DFT results

1. C18H8N4S2 (C2/m, No. 12): r²SCAN+D3(BJ) unit cell volume 673.8 Å³, number of atoms in the cell 64
2. MnGeSb2O8 (Cmmm, No. 65): DFT-HSE06 (remark: not the ground state) cell volume V 265.3 Å³, number of formula units Z 2